{"formula": "UNiAs", "sg": "P6_3/mmc", "xc": "r²SCAN", "density [g/cm³]": 11.00, "cohesive energy [eV/atom]": 5.13, "states at Fermi level [per eV per atom]": 0.53}
{"formula": "MnAlB", "sg": "Cmcm", "xc": "r²SCAN", "density [g/cm³]": 4.89, "energy above competing phases [meV/atom]": 32, "cohesive energy [eV/atom]": 4.64, "states at Fermi level [per eV per atom]": 0.26}
{"formula": "CaCdSi2O6", "sg": "C2/c", "xc": "r²SCAN", "density [g/cm³]": 4.15, "energy above competing phases [meV/atom]": 23, "cohesive energy [eV/atom]": 5.75}
{"formula": "Mg2Zn3Si", "sg": "P6_3/mmc", "xc": "r²SCAN", "density [g/cm³]": 4.64, "cohesive energy [eV/atom]": 2.11, "states at Fermi level [per eV per atom]": 0.30}
{"formula": "PH4Cl3", "sg": "Cm", "case": "no spin", "xc": "r2SCAN+D4", "density [g/cm³]": 1.72}
{"formula": "Li2B4O7", "sg": "I41cd", "xc": "r²SCAN", "density [g/cm³]": 2.41, "energy above competing phases [meV/atom]": 1, "cohesive energy [eV/atom]": 6.27, "measured": "density = 2.44 g/cm³ (diomignite, natural mineral, directly measured)"}
{"formula": "TmNi2Sn", "sg": "P6_3/mmc", "xc": "r²SCAN", "density [g/cm³]": 10.10, "energy above competing phases [meV/atom]": 44, "states at Fermi level [per eV per atom]": 0.45}
{"formula": "NaCrF3", "sg": "Pnma", "xc": "r2SCAN+U", "density [g/cm³]": 3.47, "energy above competing phases [meV/atom]": 59}